Simulation summary

crystal  symmetry  case  theory  remark  result
Sn3Se2S2  C2/m  holes  HSE06 + spin-orbit coupling  -  Seebeck coefficient (1e+18 cm⁻³ doping, 300 K) 533 μV K⁻¹; Seebeck coefficient (1e+19 cm⁻³ doping, 300 K) 336 μV K⁻¹; Seebeck coefficient (1e+20 cm⁻³ doping, 300 K) 146 μV K⁻¹; Seebeck coefficient (1e+21 cm⁻³ doping, 300 K) 31 μV K⁻¹
PbGe(PO4)2  C2/c  electrons  HSE06 + spin-orbit coupling  -  Seebeck coefficient (1e+18 cm⁻³ doping, 300 K) -478 μV K⁻¹; Seebeck coefficient (1e+19 cm⁻³ doping, 300 K) -283 μV K⁻¹; Seebeck coefficient (1e+20 cm⁻³ doping, 300 K) -113 μV K⁻¹; Seebeck coefficient (1e+21 cm⁻³ doping, 300 K) -20 μV K⁻¹
CdI2-type SiS2  -  holes  HSE06 + spin-orbit coupling  -  Seebeck coefficient (1e+18 cm⁻³ doping, 300 K) 668 μV K⁻¹; Seebeck coefficient (1e+19 cm⁻³ doping, 300 K) 470 μV K⁻¹; Seebeck coefficient (1e+20 cm⁻³ doping, 300 K) 276 μV K⁻¹; Seebeck coefficient (1e+21 cm⁻³ doping, 300 K) 103 μV K⁻¹
Mg2SiO4  Cmc2_1  holes  HSE06 + spin-orbit coupling  -  Seebeck coefficient (1e+18 cm⁻³ doping, 300 K) 716 μV K⁻¹; Seebeck coefficient (1e+19 cm⁻³ doping, 300 K) 518 μV K⁻¹; Seebeck coefficient (1e+20 cm⁻³ doping, 300 K) 323 μV K⁻¹; Seebeck coefficient (1e+21 cm⁻³ doping, 300 K) 142 μV K⁻¹
MgSnTe2  R-3m  holes  r2SCAN + spin-orbit coupling  The undoped crystal's own electrons and holes change the coefficient by 10 μV/K or more up to 10¹⁹ per cm³ at 300 K, up to 10²⁰ at 600 K and up to 10²⁰ at 900 K, and the second set's often at heavier doping and lower temperature too. Those values, of which some even have their sign reversed, hang on the overlap, and on giving electrons and holes the same relaxation time. r2SCAN can close a real gap. HSE06 gives these bands no gap  Seebeck coefficient (1e+18 cm⁻³ doping, 300 K) -62 μV K⁻¹; Seebeck coefficient (1e+19 cm⁻³ doping, 300 K) -47 μV K⁻¹; Seebeck coefficient (1e+20 cm⁻³ doping, 300 K) 40 μV K⁻¹
GeTa2O6  Cc  electrons  HSE06 + spin-orbit coupling  -  Seebeck coefficient (1e+18 cm⁻³ doping, 300 K) -697 μV K⁻¹; Seebeck coefficient (1e+19 cm⁻³ doping, 300 K) -499 μV K⁻¹; Seebeck coefficient (1e+20 cm⁻³ doping, 300 K) -303 μV K⁻¹; Seebeck coefficient (1e+21 cm⁻³ doping, 300 K) -118 μV K⁻¹
Sc2(SeO3)2(SeO4)  P2_1/c  holes  r2SCAN + spin-orbit coupling  The holes are so heavy that they may hop rather than move in bands, which the calculation assumes  Seebeck coefficient (1e+18 cm⁻³ doping, 300 K) 699 μV K⁻¹; Seebeck coefficient (1e+19 cm⁻³ doping, 300 K) 501 μV K⁻¹; Seebeck coefficient (1e+20 cm⁻³ doping, 300 K) 302 μV K⁻¹; Seebeck coefficient (1e+21 cm⁻³ doping, 300 K) 102 μV K⁻¹
BaNb2O6  C2221  electrons  r2SCAN + spin-orbit coupling  -  Seebeck coefficient (1e+18 cm⁻³ doping, 300 K) -694 μV K⁻¹; Seebeck coefficient (1e+19 cm⁻³ doping, 300 K) -496 μV K⁻¹; Seebeck coefficient (1e+20 cm⁻³ doping, 300 K) -299 μV K⁻¹; Seebeck coefficient (1e+21 cm⁻³ doping, 300 K) -105 μV K⁻¹
β-NaHSO4  -  electrons  HSE06 + spin-orbit coupling  -  Seebeck coefficient (1e+18 cm⁻³ doping, 300 K) -415 μV K⁻¹; Seebeck coefficient (1e+19 cm⁻³ doping, 300 K) -224 μV K⁻¹; Seebeck coefficient (1e+20 cm⁻³ doping, 300 K) -73 μV K⁻¹
Cu2ZrTeS2  C2/m  holes  r2SCAN + spin-orbit coupling  The undoped crystal's own electrons and holes change the coefficient by 10 μV/K or more up to 10¹⁹ per cm³ at 600 K and up to 10¹⁹ at 900 K, and the second set's often at heavier doping and lower temperature too. Those values hang on the gap, and on giving electrons and holes the same relaxation time. r2SCAN usually makes a gap too narrow. HSE06 gives these bands a gap of 0.65 eV  Seebeck coefficient (1e+18 cm⁻³ doping, 300 K) 422 μV K⁻¹; Seebeck coefficient (1e+19 cm⁻³ doping, 300 K) 237 μV K⁻¹; Seebeck coefficient (1e+20 cm⁻³ doping, 300 K) 67 μV K⁻¹
BiSb3Te6  R-3m  electrons  r2SCAN + spin-orbit coupling  The undoped crystal's own electrons and holes change the coefficient by 10 μV/K or more up to 10¹⁹ per cm³ at 300 K, up to 10¹⁹ at 600 K and up to 10²⁰ at 900 K, and the second set's often at heavier doping and lower temperature too. Those values, of which some even have their sign reversed, hang on the gap, and on giving electrons and holes the same relaxation time. r2SCAN usually makes a gap too narrow. HSE06 gives these bands a gap of 0.14 eV  Seebeck coefficient (1e+18 cm⁻³ doping, 300 K) -57 μV K⁻¹; Seebeck coefficient (1e+19 cm⁻³ doping, 300 K) -190 μV K⁻¹; Seebeck coefficient (1e+20 cm⁻³ doping, 300 K) -57 μV K⁻¹
Tm(OH)2Cl  P2_1/m  electrons  r2SCAN + spin-orbit coupling  -  Seebeck coefficient (1e+18 cm⁻³ doping, 300 K) -500 μV K⁻¹; Seebeck coefficient (1e+19 cm⁻³ doping, 300 K) -304 μV K⁻¹; Seebeck coefficient (1e+20 cm⁻³ doping, 300 K) -130 μV K⁻¹; Seebeck coefficient (1e+21 cm⁻³ doping, 300 K) -40 μV K⁻¹